{"compound": "NiCoFeO4", "space_group": "Imma", "method": "r2SCAN+U", "second-order elastic constant C44 [GPa]": 94.3, "second-order elastic constant C55 [GPa]": 98.8, "second-order elastic constant C66 [GPa]": 58.0}
{"compound": "Li2ZnThTe4", "space_group": "P2/m", "method": "PBEsol", "orientationally averaged effective hole mass (harmonic average) [m_0]": 0.424}
{"compound": "Ti2V3S4Se6", "space_group": "P3m1", "method": "TASK", "electronic DOS in a window of about ±0.4 eV centered on the Fermi energy [states/eV per atom]": 0.419, "spin polarization P close to the Fermi level [%]": 71.34, "largest atomic spin magnetic moment [μB]": 1.635}
{"compound": "Pm-3m YPt3(110) on P-43m Cu3TaTe4(110), fit 2", "method": "r2SCAN+rVV10", "remark": "this method failed a lab check: work of separation", "separation work [J/m²]": 2.08}
{"compound": "C6H20N6O8Pt", "space_group": "P-1", "method": "r2SCAN+rVV10", "energy above the hull (EAH) [meV atom⁻¹]": 391, "cohesive energy per atom [eV per atom]": 4.01, "mass density [g cm⁻³]": 2.26, "energy of formation including the spin-orbit interaction [eV per atom]": -0.332}
{"compound": "HfRuIrAl", "space_group": "F-43m", "system": "at a temperature of 300 K", "method": "r2SCAN", "frequency at 50% cumulative lattice thermal conductivity [cm⁻¹]": 78, "frequency at 90% cumulative lattice thermal conductivity [cm⁻¹]": 153}
{"compound": "BaCaTe4", "space_group": "P4/nbm", "system": "interstitial H, in the growth that favours it most", "method": "r2SCAN+rVV10 with HSE06 band edges", "remark": "further charges may be stable", "formation energy with the Fermi level at midgap [eV]": 1.80}
{"compound": "Al3Sc(111) coating on TiC(001)", "method": "r2SCAN+rVV10", "ideal work of separation (W_sep) [J/m²]": 2.32, "work of adhesion (limited to the metal's work of cohesion) [J/m²]": 2.32, "wetting angle θ [deg]": 57, "interface distance d_int [Å]": 1.82}
{"compound": "ε-GaSe(0001) on Na2Se(110), lattice match 2", "method": "r2SCAN+rVV10 with HSE06 band edges", "valence band offset Ev(GaSe) − Ev(Na2Se) [eV]": 0.0369, "conduction band offset Ec(GaSe) − Ec(Na2Se) [eV]": -1.13}
{"compound": "ordered Sr0.5Ca0.5AgP", "space_group": "P-3m1", "method": "r2SCAN", "specific heat capacity at constant volume cV (T = 298 K) [kJ/(kg K)]": 0.350}
{"compound": "Mg3Zr2Pt2", "space_group": "R-3m", "method": "r2SCAN", "modulus of rigidity [GPa]": 36.6, "Young's modulus of elasticity [GPa]": 97.9, "ν": 0.34, "mass density [g cm⁻³]": 7.75, "inverse volume compressibility [GPa]": 99.3, "universal anisotropy factor AU": 0.54}
{"compound": "ZnMnSi2O6(110) slab", "space_group": "C2/c", "method": "HSE06, as a correction to r2SCAN+rVV10", "remark": "about 0.6 eV less on a face of like energy", "surface HSE06-calculated ionization energy (IE) [eV]": 7.04, "surface hybrid-functional (HSE06) electron affinity at the most stable facet [eV]": 3.07}
{"compound": "CaAg2Zn2", "space_group": "I4/mmm", "system": "neutral missing Ag atom, 25-atom cell, chemical potentials of the pure elements", "method": "PBEsol", "ΔEf [eV]": 0.88}
{"compound": "potassium cuprate(III) (KCuO2)", "space_group": "Cmcm", "system": "at a temperature of 300 K", "method": "r2SCAN", "frequency at 50% cumulative lattice thermal conductivity [cm⁻¹]": 118, "frequency at 90% cumulative lattice thermal conductivity [cm⁻¹]": 340}
{"compound": "FeF2·2H2O", "space_group": "C2/m", "method": "r2SCAN+U+rVV10", "effective electron mass in the c direction [m_0]": 0.67, "electron effective mass along b [m_0]": 0.69, "me* (⊥ bc) [m_0]": 0.76}
{"compound": "CaPt3P2F2", "space_group": "C2/m", "method": "r2SCAN", "mass density [g cm⁻³]": 9.47, "decomposition energy (negative if stable) [meV atom⁻¹]": 96, "cohesive energy per atom [eV per atom]": 5.30, "DOS(EF) [per eV per atom]": 0.21}
{"compound": "RuB2(110) on Pb2ZrTiO6(100) [perovskite (110)]", "method": "r2SCAN+rVV10", "closest atomic contact across the interface [Å]": 1.41}
{"compound": "CaZrI6", "space_group": "C2/c", "method": "r2SCAN+rVV10", "energy above the hull (EAH) [meV atom⁻¹]": 5, "cohesive energy per atom [eV per atom]": 3.47, "mass density [g cm⁻³]": 4.52, "energy of formation including the spin-orbit interaction [eV per atom]": -1.334}
{"compound": "Li3Ce3NpS8", "space_group": "R-3m", "method": "r2SCAN", "energy above the hull (EAH) [meV atom⁻¹]": 52, "cohesive energy per atom [eV per atom]": 4.99, "mass density [g cm⁻³]": 4.33}
{"compound": "Ti5NbIn6", "space_group": "Immm", "method": "r2SCAN", "modulus of rigidity [GPa]": 59.5, "Young's modulus of elasticity [GPa]": 149, "ν": 0.25, "mass density [g cm⁻³]": 7.37, "inverse volume compressibility [GPa]": 100, "universal anisotropy factor AU": 0.85}
{"compound": "CsNbP2O8", "space_group": "C2/m", "system": "neutral native P interstitial, 36-atom cell, chemical potentials of the pure elements", "method": "PBEsol", "ΔEf [eV]": 3.14}
{"compound": "C16H32O4", "space_group": "P-1", "method": "r2SCAN+rVV10", "energy above the hull (EAH) [meV atom⁻¹]": 138, "cohesive energy per atom [eV per atom]": 4.29, "mass density [g cm⁻³]": 1.19}
{"compound": "P63/mmc Zr(10-11) on Pmmn Ag3Sn(001)", "method": "r2SCAN+rVV10", "separation work [J/m²]": 2.90, "closest atomic contact across the interface [Å]": 2.94, "V_CPD [eV]": -0.47}
{"compound": "MgTi5N6", "space_group": "C2/m", "system": "Zr substitutional on Ti (site 3 of 3), 1 of 15 replaced", "method": "r2SCAN+SOC", "remark": "doubtful: it includes the strain energy of another functional's geometry", "substitution energy [eV]": 0.49}
{"compound": "BiIn2Te3", "space_group": "Immm", "method": "r2SCAN+rVV10", "λ at the reflectance dip [nm]": 520, "minimum reflectance of the dip [%]": 59}
{"compound": "AgIn2SbO6", "space_group": "R3", "method": "r2SCAN", "centre of the most intense infrared absorption band [cm⁻¹]": 467, "IR intensity of the most intense mode [km/mol]": 1915, "summed IR intensity ΣI_IR [km/mol]": 6367, "maximum polar-mode LO frequency ωLO [cm⁻¹]": 663}
{"compound": "TaNiSi3", "space_group": "Cmmm", "method": "PBEsol", "calculated Eg [eV]": 0.00}
{"compound": "manganese selenide (MnSe)", "space_group": "P-3m1", "system": "under biaxial strain of +1% in the (0001) plane", "method": "r2SCAN+rVV10", "calculated Eg [eV]": 1.56, "experiment": "unstrained MnSe (NaCl type, Fm-3m): band gap = 2.5 eV"}
{"compound": "copper niobate (CuNb2O6)", "space_group": "Pbcn", "method": "r2SCAN", "remark": "without LO-TO splitting", "ω_max(Γ) [cm⁻¹]": 899}
{"compound": "VPd9Cu2", "space_group": "P4/mmm", "method": "r2SCAN", "plasma energy ħω_p [eV]": 3.52, "RMS Fermi velocity [×10⁵ m/s]": 2.54, "resistivity–mean free path product (ρλ) [×10⁻¹⁶ Ω m²]": 11.9, "smallest principal plasma frequency [eV]": 2.72, "maximum plasma frequency [eV]": 3.86, "ρλ along the most favorable axis [×10⁻¹⁶ Ω m²]": 10.0}
{"compound": "KNdS2", "space_group": "R-3m", "system": "at 600 K", "method": "r2SCAN+rVV10", "a-axis phonon thermal conductivity κph [W/(m K)]": 2.5, "lattice thermal conductivity along [010] [W/(m K)]": 2.5, "lattice thermal conductivity along [001] [W/(m K)]": 1.2}
{"compound": "TiSnF6", "space_group": "C2/c", "system": "holes", "method": "r2SCAN + spin-orbit coupling", "Seebeck coefficient (1e+18 cm⁻³ doping, 300 K) [μV K⁻¹]": 632, "Seebeck coefficient (1e+19 cm⁻³ doping, 300 K) [μV K⁻¹]": 434, "Seebeck coefficient (1e+20 cm⁻³ doping, 300 K) [μV K⁻¹]": 245, "Seebeck coefficient (1e+21 cm⁻³ doping, 300 K) [μV K⁻¹]": 91}